Calculated properties

Task: estimate the PBEsol with the coupling to phonons result for Sr2Pd4As3 (I-4m2).
Answer: Sommerfeld coefficient 11.95 mJ/(mol K²)